Simulation summary

## Na2P2S6 (space group P21/m)
HSE06 results
computed minimum direct energy gap: 3.20 eV
computed E<sub>gap</sub> with SO coupling: 3.14 eV

## C<sub>8</sub>H<sub>20</sub>Br<sub>2</sub>CoN<sub>4</sub>O<sub>4</sub> (space group P2<sub>1</sub>/c)
HSE06 results
computed minimum direct energy gap: 4.07 eV